Simulation summary

## Al$_{2}$BPAs$_{2}$ (space group P3m1, trigonal)
PET-MAD-S 1.6 (machine-learned potential) results
unit-cell volume: 114.8 Å³
number of atoms in the cell: 6
volume per atom: 19.13 Å³